Calculated properties

compound  symmetry  theory  ⟨ħω_p⟩ [eV]
Sr₂SnN  #63  r2SCAN, from the Fermi surface  3.61
Pt₄Si  #129  r2SCAN, from the Fermi surface  5.30
KHfSe₂  #194  r2SCAN, from the Fermi surface  3.71
1H-CaAlSi  P-6m2  r2SCAN+rVV10, from the Fermi surface  4.36